Simulation summary

Crystal & Symmetry & Method & Remark & Result & experimental value \\
\hline
brannerite-type ZnV$_{2}$O$_{6}$ & C2/m & r2SCAN meta-GGA & - & P$_{s}$ 0.0 μC/cm2 & - \\
Ag3 I1 S1 & R3 & r2SCAN meta-GGA & - & P$_{s}$ 12.1 μC/cm2; upper limit of the energy barrier to polarisation reversal 10.2 meV per atom; upper bound on the polar well depth 10.2 meV per atom; upper limit on the intrinsic ferroelectric switching field E$_{sw}$ 9.1 MV/cm; excess energy of the non-polar reference phase over the polar crystal 10.2 meV per atom & - \\
ordered Mg$_{0.5}$Zn$_{0.5}$O & P3m1 & r2SCAN meta-GGA & - & P$_{s}$ 79.6 μC/cm2; upper limit of the energy barrier to polarisation reversal 24.8 meV per atom; upper bound on the polar well depth 5.3 meV per atom; upper limit on the intrinsic ferroelectric switching field E$_{sw}$ 16.6 MV/cm; excess energy of the non-polar reference phase over the polar crystal 5.3 meV per atom & - \\
tetragonal PbTiO3 & P4mm & r2SCAN meta-GGA & - & P$_{s}$ 117 μC/cm2; upper limit of the energy barrier to polarisation reversal 29.7 meV per atom; upper bound on the polar well depth 29.7 meV per atom; upper limit on the intrinsic ferroelectric switching field E$_{sw}$ 4.4 MV/cm; excess energy of the non-polar reference phase over the polar crystal 29.7 meV per atom & spontaneous polarisation = 75 μC/cm² (perovskite, 298 K) \\
O3 Pb1 Rb2 & Cmc2$_{1}$ & r2SCAN meta-GGA & - & P$_{s}$ 11.8 μC/cm2; upper limit of the energy barrier to polarisation reversal 4.1 meV per atom; upper bound on the polar well depth 4.1 meV per atom; upper limit on the intrinsic ferroelectric switching field E$_{sw}$ 4.2 MV/cm; excess energy of the non-polar reference phase over the polar crystal 4.1 meV per atom & - \\
Cu2 Ga1 O7 Sr2 Tb1 & Ima2 & r2SCAN meta-GGA & 4f levels left out & P$_{s}$ 22.9 μC/cm2; upper limit of the energy barrier to polarisation reversal 42.9 meV per atom; upper bound on the polar well depth 42.9 meV per atom; upper limit on the intrinsic ferroelectric switching field E$_{sw}$ 36.3 MV/cm; excess energy of the non-polar reference phase over the polar crystal 42.9 meV per atom & - \\
wurtzite CdSe & P63mc & r²SCAN+rVV10 & - & P$_{s}$ 48.9 μC/cm2; upper limit of the energy barrier to polarisation reversal 87.4 meV per atom; upper bound on the polar well depth 87.4 meV per atom; upper limit on the intrinsic ferroelectric switching field E$_{sw}$ 25.0 MV/cm; excess energy of the non-polar reference phase over the polar crystal 87.4 meV per atom & - \\
hexagonal BaAl2O4 & P63 & r2SCAN meta-GGA & - & P$_{s}$ 0.0 μC/cm2; upper limit of the energy barrier to polarisation reversal 0.5 meV per atom; upper bound on the polar well depth 0.5 meV per atom; excess energy of the non-polar reference phase over the polar crystal 0.5 meV per atom & - \\
CsV4Se8O24Cl & I4 & r²SCAN+U & - & P$_{s}$ 20.8 μC/cm2; upper limit of the energy barrier to polarisation reversal 11.7 meV per atom & - \\